First-principles data

r2SCAN gives dimagnesium titanate in I4/mmm a unit cell volume of 155.0 Å³ and a number of atoms in the cell of 14.
AM05 gives NbRuN in P4/nmm a unit cell volume of 71.11 Å³ and a number of atoms in the cell of 6.
r2SCAN predicts that LaOs2Si2 in I4/mmm has a unit cell volume (10 atoms) of 182.0 Å³ and a volume per atom of 18.20 Å³.
PBE predicts that TlScTe₂ in R3̄m has a unit cell volume (hexagonal axes) of 386.0 Å³ and a number of atoms in the cell of 12.
r²SCAN-L gives YPd2In in Fm-3m a unit cell volume (16 atoms) of 312.1 Å³.
HSE06 gives Fe₃MnB₂ in Fmm2 a unit cell volume (24 atoms) of 234.1 Å³ and a volume per atom of 9.756 Å³.
PBEsol predicts that Y₃AlN in Cmcm has a unit cell volume of 425.1 Å³ and a number of atoms in the cell of 20.
PBEsol predicts that CaCuAuSiSe₄ in C2 has a unit cell volume of 361.1 Å³ and a number of formula units Z of 2.
rev-vdW-DF2 predicts that ordered WSe₀.₅Te₁.₅ in Pm has a unit cell volume of 152.4 Å³, a number of atoms in the cell of 6 and a volume per atom of 25.40 Å³.
r²SCAN+rVV10 predicts that Ta₂Ge in I4/mcm has a unit cell volume (12 atoms) of 201.0 Å³ and a volume per atom of 16.75 Å³.
r2SCAN gives Cs2AgF5 in C2/m a unit cell volume of 325.8 Å³, a number of atoms in the cell of 16 and a volume per atom of 20.36 Å³.
PBEsol gives Mg₄Ag₃Au in Im3̄m a unit cell volume (16 atoms) of 280.8 Å³ and a volume per atom of 17.55 Å³.
PBE gives ZrTa7SeS in P4/nmm a unit cell volume (Z = 2) of 379.8 Å³ and a volume per atom of 18.99 Å³.
PBE+D3(BJ) predicts that TiSSe in P3m1 has a unit cell volume of 57.86 Å³, a number of formula units Z of 1 and a volume per atom of 19.29 Å³.
r2SCAN predicts that Nb4C2N in P2/c has a unit cell volume (Z = 2) of 174.0 Å³.
r2SCAN predicts that PuSbO₅ in C2/c has a unit cell volume of 387.5 Å³ and a number of formula units Z of 4.
PBEsol predicts that TaNbBi2 in Imm2 has a unit cell volume (8 atoms) of 178.8 Å³.
r2SCAN gives LiAuO2 in I4122 a unit cell volume of 187.8 Å³ and a number of formula units Z of 4.
r²SCAN+rVV10 gives AgIn₂Po₃I in Cm a unit cell volume (14 atoms) of 535.5 Å³ and a volume per atom of 38.25 Å³.
rev-vdW-DF2 gives rutile hafnium(IV) oxide a unit cell volume (Z = 2) of 74.45 Å³ and a volume per atom of 12.41 Å³.
LDA predicts that MoCuO₄ in Cmmm (remark: doubtful) has a unit cell volume (Z = 2) of 125.2 Å³ and a volume per atom of 10.43 Å³.
TPSS predicts that TlHBr₂ in I4/mcm has a unit cell volume (Z = 4) of 469.2 Å³ and a volume per atom of 29.32 Å³.
PET-OMat-S (machine-learned potential) gives In₂Al₅ in C2/m a unit cell volume of 283.3 Å³ and a number of formula units Z of 2.
SevenNet-l3i5+D3(BJ) (machine-learned potential) predicts that Be₂Zn₄S₂TeSe₃ in C2 has a unit cell volume of 493.4 Å³ and a number of formula units Z of 2.